Computed values

[r²SCAN+SOC] ThCs₂Te₃ in C2/m, No. 12: spin-splitting energy ΔE (VB) = 0.00 meV, valence-band spin-splitting coefficient α = 0.00 eV Å, spin splitting of the conduction band = 0.00 meV, k-linear conduction-band spin-splitting coefficient = 0.00 eV Å
[r²SCAN+SOC] Li₂Sn(OH)₆·2H₂O in P2₁/c, No. 14: spin-splitting energy ΔE (VB) = 0.00 meV, valence-band spin-splitting coefficient α = 0.00 eV Å, spin splitting of the conduction band = 0.00 meV, k-linear conduction-band spin-splitting coefficient = 0.00 eV Å
[r²SCAN+SOC] Cs4CdU3O12 in Im-3m: spin-splitting energy ΔE (VB) = 0.00 meV, valence-band spin-splitting coefficient α = 0.00 eV Å, spin splitting of the conduction band = 0.00 meV, k-linear conduction-band spin-splitting coefficient = 0.00 eV Å
[r²SCAN+SOC] ZrH₂P₂O₆ in P-3, No. 147: spin-splitting energy ΔE (VB) = 0.00 meV, valence-band spin-splitting coefficient α = 0.00 eV Å, spin splitting of the conduction band = 0.00 meV, k-linear conduction-band spin-splitting coefficient = 0.00 eV Å
[r²SCAN+SOC] NbOF₃ in Cmcm, No. 63: spin-splitting energy ΔE (VB) = 0.00 meV, valence-band spin-splitting coefficient α = 0.00 eV Å, spin splitting of the conduction band = 0.00 meV, k-linear conduction-band spin-splitting coefficient = 0.00 eV Å
[r²SCAN+SOC] C₃H₇MgNO₇ in P2₁2₁2₁, No. 19: spin-splitting energy ΔE (VB) = 0.00 meV, spin splitting of the conduction band = 1 meV
[r²SCAN+SOC] ZrScAgS₄ in Imma, No. 74: spin-splitting energy ΔE (VB) = 0.00 meV, valence-band spin-splitting coefficient α = 0.00 eV Å, spin splitting of the conduction band = 0.00 meV, k-linear conduction-band spin-splitting coefficient = 0.00 eV Å
[r²SCAN+SOC] InTl₃O₃ in P2₁/m, No. 11: spin-splitting energy ΔE (VB) = 0.00 meV, valence-band spin-splitting coefficient α = 0.00 eV Å, spin splitting of the conduction band = 0.00 meV, k-linear conduction-band spin-splitting coefficient = 0.00 eV Å
[r²SCAN+SOC] MgAc₂N₂Br₂ in I4/mmm, No. 139: spin-splitting energy ΔE (VB) = 0.00 meV, valence-band spin-splitting coefficient α = 0.00 eV Å, spin splitting of the conduction band = 0.00 meV, k-linear conduction-band spin-splitting coefficient = 0.00 eV Å
[r²SCAN+SOC] Mo₂BiRbO₈ in P2₁/c, No. 14: spin-splitting energy ΔE (VB) = 0.00 meV, valence-band spin-splitting coefficient α = 0.00 eV Å, spin splitting of the conduction band = 0.00 meV, k-linear conduction-band spin-splitting coefficient = 0.00 eV Å
[r²SCAN+SOC] Au₂RaF₁₂ in P-4m2, No. 115: spin-splitting energy ΔE (VB) = 0.00 meV, spin splitting of the conduction band = 0.00 meV
[r²SCAN+SOC] SnBi₄S₇ in P2₁/m, No. 11: spin-splitting energy ΔE (VB) = 0.00 meV, valence-band spin-splitting coefficient α = 0.00 eV Å, spin splitting of the conduction band = 0.00 meV, k-linear conduction-band spin-splitting coefficient = 0.00 eV Å
[r²SCAN+SOC] Ba₂Ge in Fm-3m, No. 225: spin-splitting energy ΔE (VB) = 0.00 meV, valence-band spin-splitting coefficient α = 0.00 eV Å, spin splitting of the conduction band = 0.00 meV, k-linear conduction-band spin-splitting coefficient = 0.00 eV Å
[r²SCAN+SOC] Nb₂Ba₂TeO₁₀ in Pbca, No. 61: spin-splitting energy ΔE (VB) = 0.00 meV, valence-band spin-splitting coefficient α = 0.00 eV Å, spin splitting of the conduction band = 0.00 meV, k-linear conduction-band spin-splitting coefficient = 0.00 eV Å
[r²SCAN+SOC] NaP4N7 in Pmn21: spin-splitting energy ΔE (VB) = 0.00 meV, spin splitting of the conduction band = 0.00 meV
[r²SCAN+SOC] Hg₃Te₂IBr in C2/m, No. 12: spin-splitting energy ΔE (VB) = 0.00 meV, valence-band spin-splitting coefficient α = 0.00 eV Å, spin splitting of the conduction band = 0.00 meV, k-linear conduction-band spin-splitting coefficient = 0.00 eV Å
[r²SCAN+SOC] C₁₂H₁₀N₂ in Pc, No. 7: spin-splitting energy ΔE (VB) = 0.00 meV, spin splitting of the conduction band = 0.00 meV
[r²SCAN+SOC] BeRaH₄ in Ama2, No. 40: spin-splitting energy ΔE (VB) = 1 meV, spin splitting of the conduction band = 0.00 meV
[r²SCAN+SOC] OsY₆I₁₀ in P-1, No. 2: spin-splitting energy ΔE (VB) = 0.00 meV, valence-band spin-splitting coefficient α = 0.00 eV Å, spin splitting of the conduction band = 0.00 meV, k-linear conduction-band spin-splitting coefficient = 0.00 eV Å
[r²SCAN+SOC] Cs2VSe2S in C2/m: spin-splitting energy ΔE (VB) = 0.00 meV, valence-band spin-splitting coefficient α = 0.00 eV Å, spin splitting of the conduction band = 0.00 meV, k-linear conduction-band spin-splitting coefficient = 0.00 eV Å
[r²SCAN+SOC] RhLiP₂O₇ in P2₁, No. 4: spin-splitting energy ΔE (VB) = 11 meV, valence-band spin-splitting coefficient α = 0.08 eV Å, spin splitting of the conduction band = 12 meV
[r²SCAN+SOC] C₁₂H₁₀FN₃O in P2₁, No. 4: spin-splitting energy ΔE (VB) = 0.00 meV, spin splitting of the conduction band = 0.00 meV
[r²SCAN+SOC] C₁₂H₁₂N₄ in P2₁/c, No. 14: spin-splitting energy ΔE (VB) = 0.00 meV, valence-band spin-splitting coefficient α = 0.00 eV Å, spin splitting of the conduction band = 0.00 meV, k-linear conduction-band spin-splitting coefficient = 0.00 eV Å
[r²SCAN+SOC] OsNaKO₄ in I-4, No. 82: spin-splitting energy ΔE (VB) = 48 meV, spin splitting of the conduction band = 27 meV, k-linear conduction-band spin-splitting coefficient = 0.19 eV Å
[r²SCAN+SOC] C₈H₂₄AsGaSi₂ in P-1, No. 2: spin-splitting energy ΔE (VB) = 0.00 meV, valence-band spin-splitting coefficient α = 0.00 eV Å, spin splitting of the conduction band = 0.00 meV, k-linear conduction-band spin-splitting coefficient = 0.00 eV Å
[r²SCAN+SOC] C₁₃H₉F₂NO in P-1, No. 2: spin-splitting energy ΔE (VB) = 0.00 meV, valence-band spin-splitting coefficient α = 0.00 eV Å, spin splitting of the conduction band = 0.00 meV, k-linear conduction-band spin-splitting coefficient = 0.00 eV Å
[r²SCAN+SOC] C₁₀H₁₂O₂S₄W in P-1, No. 2: spin-splitting energy ΔE (VB) = 0.00 meV, valence-band spin-splitting coefficient α = 0.00 eV Å, spin splitting of the conduction band = 0.00 meV, k-linear conduction-band spin-splitting coefficient = 0.00 eV Å
[r²SCAN+SOC] BaTlPS₄ in P2₁/m, No. 11: spin-splitting energy ΔE (VB) = 0.00 meV, valence-band spin-splitting coefficient α = 0.00 eV Å, spin splitting of the conduction band = 0.00 meV, k-linear conduction-band spin-splitting coefficient = 0.00 eV Å
[r²SCAN+SOC] Na₂S₅ in Pnma, No. 62: spin-splitting energy ΔE (VB) = 0.00 meV, valence-band spin-splitting coefficient α = 0.00 eV Å, spin splitting of the conduction band = 0.00 meV, k-linear conduction-band spin-splitting coefficient = 0.00 eV Å
[r²SCAN+SOC] Sn₃K₂Cl₈ in C2/m, No. 12: spin-splitting energy ΔE (VB) = 0.00 meV, valence-band spin-splitting coefficient α = 0.00 eV Å, spin splitting of the conduction band = 0.00 meV, k-linear conduction-band spin-splitting coefficient = 0.00 eV Å
[r²SCAN+SOC] CoRb₃O₄ in Imm2, No. 44: spin-splitting energy ΔE (VB) = 0.00 meV, spin splitting of the conduction band = 1 meV
[r²SCAN+SOC] SnSr₂S₄ in Pnma, No. 62: spin-splitting energy ΔE (VB) = 0.00 meV, valence-band spin-splitting coefficient α = 0.00 eV Å, spin splitting of the conduction band = 0.00 meV, k-linear conduction-band spin-splitting coefficient = 0.00 eV Å